Calculated properties

tetragonal CaFePN (P4/nmm) was studied in DFT (r2SCAN) (remark: metallic, and in good metals electrons carry most of the heat), where its K/G equals 1.66, its compressional wave velocity equals 7.50 km s⁻¹, its shear sound velocity equals 4.33 km s⁻¹, its Debye sound velocity v_D equals 4.81 km s⁻¹, its Debye temperature T_D equals 602 K and its minimum lattice thermal conductivity equals 1.6 W m-1 K-1.

When InSbO4 (monoclinic) is measured, the density is 6.89 g/cm³. Within DFT (r2SCAN), tetragonal InSbO4 (I4_1md) is found to have a G-modulus of 74.8 GPa, a Young's modulus (Y) of 198 GPa, a Poisson ratio of 0.32, a theoretical density of 6.78 g/cc, a K of 184 GPa and a Ranganathan–Ostoja-Starzewski anisotropy index of 4.1.

The (10-10) surface of BaSr2MgSi2O8 (P-3m1) (ending in half a plane of BaMg over 2 O and SrSiO2, from the bulk band edges) was studied in hybrid DFT (HSE06), where its surface ionization potential equals 5.04 eV.

monoclinic Sc3Mg6Ag (P2_1/m) was studied in DFT (r2SCAN), where its average QTAIM charge of Sc equals 0.81 e, its average QTAIM charge of Mg equals -0.02 e and its average QTAIM charge of Ag equals -2.32 e.

Within DFT (LDA), tetragonal Ag3Co (I4/mmm) (remark: not the ground state) is found to have a magnetic moment per atom of 0.41 μB per atom.

trigonal In2Al2NSb3 (P3m1) was studied in AM05, where its average DOS within approximately ±0.2 eV of the Fermi level equals 0.161 states/eV per atom.

Within hybrid DFT (HSE06), tetragonal LiGaI4 (I-4) is found to have a theoretical band gap of 3.74 eV.

Within r2SCAN+U+rVV10, triclinic NaCo2(SO3)2(OH)·H2O (P-1) is found to have a theoretical density of 3.20 g/cc.

A vacancy–Zn defect pair (VGa–ZnGa) in CuAu-I ordered InGaAs2 (long-range-ordered alloy) was studied in hybrid DFT (HSE06) (remark: Zn_Ga–v_Ga(-2) is lower with its parts further apart; the host may rearrange around Zn_Ga–v_Ga(-2); Zn_Ga–v_Ga can rearrange into a lower defect), where its net spin magnetic moment m_s at defect charge -2 equals 0 μ_B.

Within DFT (r2SCAN), rhombohedral TlAsS2O8 (R-3) is found to have an electron DOS effective mass of 5.9 m0, a 300 K effective density of conduction-band states N_C of 3.6e+20 cm⁻³, a CB1–CB2 separation of 0.00 eV, a m_h of 2.2 m0, a valence band DOS mass of 2.0 m0 and a VB effective density of states at 300 K of 7.1e+19 cm⁻³.

monoclinic Y2CuZn2 (C2/m) was studied in DFT (r2SCAN), where its partial DOS of Y 4d states at E_F per eV and Y atom equals 1.10, its partial DOS of Cu 3d states at E_F per eV and Cu atom equals 0.10 and its partial DOS of Zn 3d states at E_F per eV and Zn atom equals 0.013.

Within DFT (r2SCAN), Sc3ZrRh4 (R-3m) is found to have a Zr–Rh nearest-neighbor distance of 2.77 Å and a Sc–Rh nearest-neighbor distance of 2.78 Å.